Simulation summary

[r2SCAN+rVV10 shifted to the HSE06 gap] C₃H₅BrN₂O (space group #14): index of refraction at 36° to the a-axis for a wavelength of 589 nm = 1.66, RI at 589 nm (along b) = 1.77, refractive index at 589 nm at 18° to the c axis = 1.82
[r2SCAN with HSE06 band edges] Lu₂WO₆ (space group #13), lutetium self-interstitial (Luᵢ): (+3/+2) charge transition level above the VBM = 3.42 eV
[r2SCAN+U] Ag₂Ni₃F₈ (space group #12), at 300 K: κL along a = 1.6 W m⁻¹ K⁻¹, lattice thermal conductivity along the b axis = 1.9 W m⁻¹ K⁻¹, lattice part of the thermal conductivity along c = 2.3 W m⁻¹ K⁻¹
[r2SCAN] Gd₂Ti₂O₇ (gadolinium titanate) (space group #227), neutral gadolinium vacancy (V_Gd), Gd-rich: ΔEf = 12.21 eV
[r2SCAN+rVV10] Ca₄Bi₃ (space group #220): ε2^inter(3 eV) = 13, ε2^inter(5 eV) = 8.7
[HSE06] CoAu2InO6 (space group C2/c): calculated energy band gap = 2.57 eV
[HSE06] Cu2In2S3Te (space group C2), at 4 GPa: cell length a = 12.63 Å, unit cell dimension b = 5.632 Å, length of lattice vector c = 5.605 Å, crystallographic density Dx = 5.400 g/cm³, nearest-neighbor distance averaged over all atoms = 2.368 Å, shortest bond length from In to its first coordination sphere = 2.454 Å
[r2SCAN] Pd2Sc2O7 (space group Fd-3m): Pd 4d PDOS per atom integrated over occupied states = 7.8, Pd 4d-band center vs. VBM (occupied states) = -3.38 eV, Sc 3d PDOS per atom integrated over occupied states = 1.1, Sc 3d-band center vs. VBM (occupied states) = -2.77 eV, O 2p PDOS per atom integrated over occupied states = 4.9, O 2p-band center vs. VBM (occupied states) = -2.74 eV
[r2SCAN] Cs₂MoOBr₅ (space group #107): direction-averaged hole mass mh (harmonic mean) = 2.434 mₑ, highest spin magnetic moment among all atomic sites = 0.475 μ_B
[PBEsol] Sc₄AgZn₅ (space group #123), neutral scandium-on-zinc antisite defect (Sc_Zn) (site 3 of 3), 40-atom cell, from the pure elements: ΔEf = 1.70 eV
[r2SCAN+U+rVV10 shifted to the HSE06 gap] CoSbO2I (space group P21/m): calculated optical absorption onset relative to Eg = 0.17 eV, optical absorption edge at 10 μm⁻¹ (direct transitions only) = 3.34 eV, direct absorption coefficient at 589 nm = 0.00 per μm, ideal solar conversion efficiency of a 0.5 micron thick PV cell without phonon-assisted absorption = 5.8 %
[optB88-vdW] B2 thallium monochloride: formation energy = -1.19 eV per atom; vs measured: formation enthalpy = -203.7 kJ/mol (cubic)